Simulation summary

Q: What does r²SCAN give for Co9B2Ge4 (I-42m)?
A: The cell volume is 320.6 Å³ and the number of atoms in the cell is 30.

Task: estimate the GGA-PBEsol result for sphalerite-type cadmium(II) selenide.
Answer: cell volume (8 atoms) 225.9 Å³

Task: estimate the r²SCAN+rVV10 result for NbMoCN (R3m).
Answer: cell volume (hexagonal axes, Z = 3) 129.3 Å³

Q: What does r²SCAN give for RbAlCl4 (Pnma)?
A: The cell volume (Z = 4) is 733.4 Å³.

Q: What does r²SCAN give for inverse Heusler Fe2CoGe?
A: The cell volume is 184.3 Å³ and the number of atoms in the cell is 16.

Q: What does r²SCAN give for Rb3ZnP2H (Cm)?
A: The cell volume (Z = 2) is 506.5 Å³ and the volume per atom is 36.18 Å³.

Q: What does GGA-PBEsol give for TaFeIrZn (F-43m)?
A: The cell volume is 218.7 Å³, the number of formula units Z is 4 and the volume per atom is 13.67 Å³.

Task: estimate the GGA-PBEsol result for Pt7Mg (Fm-3m).
Answer: cell volume (32 atoms) 479.3 Å³

Task: estimate the GGA-PBE result for Ba4La2Bi3 (Fmmm).
Answer: cell volume (72 atoms) 3032 Å³

Task: estimate the r²SCAN result for LaCo2Ge2 (I4/mmm).
Answer: cell volume 170.0 Å³, number of formula units Z 2 and volume per atom 17.00 Å³

Q: What does r²SCAN give for Ti3NiAl6 (Amm2)?
A: The cell volume is 304.2 Å³ and the number of formula units Z is 2.

Q: What does rigid-ion Morse (force field) give for silicon dioxide (SiO2) (Pna21) (remark: doubtful)?
A: The cell volume is 181.6 Å³ and the number of formula units Z is 4.

Q: What does HSE give for CsZn4BiAs2 (P4/mmm)?
A: The cell volume is 207.3 Å³ and the number of atoms in the cell is 8.

Task: estimate the r²SCAN result for YMg5Pd6 (P2/m).
Answer: cell volume 201.1 Å³ and number of formula units Z 1

Q: What does r²SCAN give for alpha-SnCN2H5I3 (Amm2)?
A: The cell volume is 520.9 Å³ and the number of formula units Z is 2.

Q: What does PBE+D3(BJ) give for antifluorite dilithium selenide?
A: The cell volume is 201.0 Å³ and the number of atoms in the cell is 12.